First-principles data

Compound & Space group & Case & Functional & Seebeck coefficient with 10¹⁹ electrons per cm³ at 300 K by AMSET [μV/K] & Peak power factor with electrons at 300 K by AMSET [μW/(cm K²)] & Peak power factor with electrons at 300 K by AMSET along the best axis [μW/(cm K²)] & Ratio of the best axis's peak power factor with electrons at 300 K by AMSET to the worst axis's at that doping & Peak figure of merit with electrons at 300 K for an assumed lattice \\
\hline
TlInSe$_2$ & #160 & temperature: 300, bands: hse06, carriers: electrons, doping: 19 & AMSET without the carriers' screening of phonons (r2SCAN's bands fitted to HSE06's, with spin-orbit coupling) & -245 & 14.0 & 18.8 & 1.6 & 0.30 \\